Compound	Space group	Case	Functional	Result
purpurite (MnO4P)	-	(110) slab, O-terminated, with O and P beneath	r²SCAN+U	O surface-atom displacement along the outward normal, referenced to the slab center -0.36 Å
O5Ti3	No. 12	(20-1) slab, O-terminated, with Ti2O2 beneath	r²SCAN+U	O surface-atom displacement along the outward normal, referenced to the slab center 0.06 Å
MgHg2Te3	Cmc21	(010) surface, ending in MgHg2Te3 over MgHg2Te3	r²SCAN+rVV10	Hg surface-atom displacement along the outward normal, referenced to the slab center -0.70 Å; Te surface-atom displacement along the outward normal, referenced to the slab center 0.24 Å; Mg surface-atom displacement along the outward normal, referenced to the slab center -0.72 Å
Cl3NPr4S3	No. 186	(11-20) slab, terminated by Cl (out of PrSCl), with PrS (out of PrSCl) and Pr2NSCl beneath	r2SCAN	Cl surface-atom displacement along the outward normal, referenced to the slab center -0.13 Å
Ba4O3	R-3m	(0001) surface, ending in Ba over O	r²SCAN+rVV10	Ba surface-atom displacement along the outward normal, referenced to the slab center 0.00 Å
AsGe2Te4	No. 12	(001) slab, Te-terminated, with Ge beneath	r²SCAN+rVV10	Te surface-atom displacement along the outward normal, referenced to the slab center 0.25 Å
Nb2SiTe4	P21/c	(001) surface, ending in 2 Te over Nb2Si	r²SCAN+rVV10	Te surface-atom displacement along the outward normal, referenced to the slab center 0.00 Å
MnO8Pt3	No. 166	(0001) slab, terminated by 4 O, with MnPt3 beneath	r²SCAN+rVV10	O surface-atom displacement along the outward normal, referenced to the slab center 0.01 Å
Cd3Se2Te	No. 43	(100) slab, Cd-terminated, with CdTeSe2 beneath	r²SCAN+rVV10	Cd surface-atom displacement along the outward normal, referenced to the slab center -0.57 Å
Hf3Si	Pm-3m	(110) surface, ending in half a plane of Hf over HfSi	r2SCAN	Hf surface-atom displacement along the outward normal, referenced to the slab center -0.37 Å